Calculations on GaSc3N in Pm-3m with DFT-PBEsol yield a unit cell volume (5 atoms) of 81.75 Å³.

Calculations on AuBa2 in P-3m1 with DFT-PBEsol yield a volume of the unit cell of 141.2 Å³ and a number of atoms in the cell of 3.

With DFT-HSE06, we obtain for alpha-zinc silicate a unit cell volume (hexagonal axes) of 1579 Å³, a number of formula units Z of 18 and a volume per atom of 12.53 Å³.

Calculations on KAs4O6At in P6/mmm with r2SCAN+rVV10 yield a unit cell volume of 220.8 Å³, a number of formula units Z of 1 and a volume per atom of 18.40 Å³.